First-principles data

Ti4In3B2 (space group Pm, no. 6) by r²SCAN → calculated density 6.46 g cm⁻³, energy above the lowest-energy combination of other phases 52 meV/atom, cohesion energy 4.77 eV per atom
NbCo9Al2 (space group P4/mmm, no. 123) by r²SCAN → ⟨q_Bader⟩(Nb) 1.13 e, ⟨q_Bader⟩(Co) -0.54 e, ⟨q_Bader⟩(Al) 1.88 e